First-principles data

We ran r2SCAN meta-GGA on AgScO2 [P6_3/mmc] and found that its formation energy is -2.51 eV/atom.